Ir8Na5B8 (I4/mmm) / r2SCAN+rVV10 / cell volume V (Z = 2): 693.0 Å³
Nb3Zn (Pm-3n) / DFT (PBEsol) / unit-cell volume (8 atoms): 133.2 Å³ / volume per atom: 16.65 Å³